At the r2SCAN with spin-orbit coupling, self-consistent level, Mn5Ir2Ga (P-4m2) shows a MAE per unit volume K in r2SCAN with self-consistent spin-orbit coupling of 8.60 MJ/m³ and a MAE per magnetic atom (r2SCAN, self-consistent) of 1.203 meV. According to r2SCAN with spin-orbit coupling, self-consistent, Cr2PoTe2 (C2/c) has a MAE per unit volume K in r2SCAN with self-consistent spin-orbit coupling of 2.52 MJ/m³ and a MAE per magnetic atom (r2SCAN, self-consistent) of 1.044 meV.